First-principles data

With r2SCAN meta-GGA, we obtain for ZnO (space group Pm-3n) an energy separation between the two highest valence bands of 0.00 eV. With r2SCAN meta-GGA, we obtain for InPd4Se8 (space group F-43m, cubic) an optical absorption per unit volume of a small spherical particle in water between 400 and 700 nm of 17 μm²/μm³ and an optical absorption per unit volume of a small spherical particle in water between 700 and 1350 nm of 8.8 μm²/μm³. Calculations on S on Te's site in Sn2TeS3 (space group C2/m) with HSE06 hybrid DFT (remark: further charges may be stable) yield a (+2/0) transition level above the valence band of 0.07 eV and a (+2/0) transition level below the conduction band of 0.98 eV. Calculations on Fe6La4O15 (111) (space group Cm, monoclinic) with r2SCAN meta-GGA (remark: may be polar) yield a surface formation energy of 1.07 J/m2. With r2SCAN meta-GGA, we obtain for a neutral As-site vacancy in titanium monoarsenide (TiAs) (space group P63/mmc, hexagonal) (2a position, fractional coordinates 0, 0, 0, arsenic-rich environment) a defect formation energy without geometry optimisation of 3.90 eV and a total magnetic moment change ΔM of 0.0 μB. With r2SCAN meta-GGA, we obtain for ScNa2SbS4 (space group Imma, orthorhombic) an electron effective mass along a of 0.53 m0, an electron effective mass along the b axis of 0.75 m0 and a me* along c of 3.3 m0. Calculations on Fe2SeS3 (space group Pm, monoclinic) (absolute temperature 600 K) with r2SCAN meta-GGA yield a wavenumber below which vibrational modes carry 50% of the heat current of 135 cm⁻¹ and a wavenumber below which vibrational modes carry 90% of the heat current of 251 cm⁻¹. Calculations on AlB4Sb3As2 (space group R3m, rhombohedral) (uniaxial strain ∥ [11-20]: +2.25%, transverse dimensions constant) with MACE-MPA-0 (machine-learned potential) yield a strain energy Es of 3.914 meV/atom and a tension-positive uniaxial stress of 3.017 GPa. Calculations on Pd5Ni4 (space group I4/mmm, tetragonal) with r2SCAN meta-GGA yield an intraband plasma frequency of 5.59 eV, a root-mean-square Fermi velocity of 5.24 ×10⁵ m/s, a figure of merit ρ0λ of 10.0 ×10⁻¹⁶ Ω m², a ħω_p,min of 5.51 eV, a plasma frequency along the direction where it is highest of 5.77 eV and a ρ0λ along the best axis of 8.95 ×10⁻¹⁶ Ω m². With r2SCAN meta-GGA, we obtain for the (110) surface of LaNi (space group Cmcm) (ending in La over Ni) an outward relaxation of surface La atoms relative to the slab center of -0.04 Å. Calculations on Sr2Rh4IrSn3 (space group P-4m2) with r2SCAN meta-GGA yield an unscreened free-electron (Drude) plasma energy of 2.99 eV, a minimum unscreened ħω_p over polarizations of 2.81 eV, a lowest volume plasmon energy Ep of 13.60 eV, a plasmonic FOM (−Re ε/Im ε) at 633 nm of 0.25, a solar energy absorption of an opaque layer of 43 % and a luminous transmittance T_lum for a 10 nm thin film of 31 %. Calculations on Bi2ScInO6 (space group R3) with r2SCAN meta-GGA yield an energy above the hull (EAH) of 31 meV/atom, a cohesive energy of 4.84 eV per atom, a density ρ of 7.91 g/cc and a ΔEf with SOC of -1.945 eV per atom. With r2SCAN meta-GGA, we obtain for barium zinc niobium oxide (Ba3ZnNb2O9) (space group P-3m1, trigonal) a bulk modulus B0 of 148 GPa. Calculations on C2H8AuBrN4S2 (space group C2/c, monoclinic) with r²SCAN+rVV10 yield an electron band mass of 1.20 m0. Calculations on RhTi2Zr (space group Cmcm, orthorhombic) with DFT (PBEsol) yield a density ρ of 6.94 g/cc, an energy relative to the most stable decomposition products of 131 meV/atom and an electronic DOS g(EF) of 1.16 per eV per atom. With r²SCAN+rVV10, we obtain for BaCa2CdCl8 (space group P2/m) an energy separation between the two highest valence bands of 0.02 eV. With HSE06 hybrid DFT, we obtain for Mn4Sr7O15 (space group P21/c, monoclinic) a calculated energy band gap of 3.85 eV. With r2SCAN meta-GGA, we obtain for a N-on-O substitution complexed with an In-on-Sn substitution in rutile tin(IV) oxide an association energy (In(Sn)^-1 + N(O)^0 → (In(Sn)-N(O))^-1, positive = bound) of -0.10 eV. Calculations on La2Pd17 (space group R-3m) with r2SCAN meta-GGA yield an intraband plasma frequency of 2.65 eV, a root-mean-square Fermi velocity of 1.92 ×10⁵ m/s, a figure of merit ρ0λ of 15.9 ×10⁻¹⁶ Ω m², a ħω_p,min of 2.64 eV, a plasma frequency along the direction where it is highest of 2.68 eV and a ρ0λ along the best axis of 15.8 ×10⁻¹⁶ Ω m². With HISS, we obtain for NiAlP (space group F-43m) a DOS within ~0.2 eV of EF of 0.081 states/eV per atom, an isotropic shear modulus μ (Hill approximation) of 54.75 GPa, an isotropic Young's modulus in the Voigt–Reuss–Hill (VRH) scheme of 147.9 GPa, an elastic constant C11 of 200.2 GPa, an elastic constant C12 of 147.0 GPa and an elastic constant C44 of 88.48 GPa. Calculations on Au4Sn3Sb (space group Pmm2) with HSE06 hybrid DFT yield an E_form of -0.05 eV per atom. Calculations on SnSc6As3P2 (space group C2/m, monoclinic) with r2SCAN meta-GGA yield a ρλ product along the least favorable axis of 57.7 ×10⁻¹⁶ Ω m². Calculations on Ba2SiAs4 (space group I-42d, tetragonal) with r²SCAN+rVV10 yield an E_form of -0.92 eV per atom. With full matrix elements in PBEsol, on HSE06's bands, we obtain for AlGa2N3 (space group Imm2, orthorhombic) a mobility of holes computed using the full matrix elements of 47 cm2/V·s. With HSE06 hybrid DFT, we obtain for Ti2AuAs3 (space group P-4m2, tetragonal) a bulk modulus B0 of 129 GPa. With PET-OMAD-S (machine-learned potential), we obtain for Li2MgSiSe4 (space group I-42m, tetragonal) an E_form of -0.96 eV per atom. Calculations on CaCuAl (space group P-62m) with r2SCAN meta-GGA yield a wavelength of the reflectance dip of 420 nm and a reflectance R(λ_dip) of 44 %. With r2SCAN meta-GGA, we obtain for Ba2Pd5Sb (space group I4mm) a Sb 5p electron count per atom (filled states) of 3.7 and an occupied Sb 5p band centre relative to EF of -3.00 eV. With r²SCAN+U, we obtain for InSnMoO6 (space group P42nm) a Mo-site Vzz of 8.18 ×10²¹ V/m², a molybdenum electric field gradient (EFG) asymmetry parameter of 0.82, a magnitude of e²qQ/h at the Mo site of 4.35 MHz and a highest zero-field quadrupole resonance frequency of the Mo nuclei of 1.18 MHz. With r²SCAN+rVV10, we obtain for CaFe(NO)(CN)5·4H2O (space group P-1, triclinic) a shear modulus G of 9.7 GPa, an elastic modulus (E) of 25.1 GPa, a Poisson's ratio of 0.29, a density ρ of 1.82 g/cc, an incompressibility K of 18.9 GPa and a universal anisotropy factor AU of 1.9. Calculations on Al2Th2Se (space group R-3m, rhombohedral) with r²SCAN+rVV10 yield a wavelength of the reflectance dip of 500 nm and a reflectance R(λ_dip) of 44 %. With r2SCAN meta-GGA, we obtain for Co2La (space group Fd-3m, cubic) (moments aligned ferromagnetically) (remark: doubtful) a net magnetization of 0.51 μ_B/atom.